DFT results

According to Slack's formula on r2SCAN+U's elastic constants, CdNi4O16Pd2Pt2Zn3 (C2) has a κ_lat at 300 K from Slack's equation of 1.7 W/m-K.
At the Slack's formula on r2SCAN+rVV10's elastic constants level, ordered MoTe0.5Se1.5 (P3m1) shows a κ_lat at 300 K from Slack's equation of 6.22 W/m-K.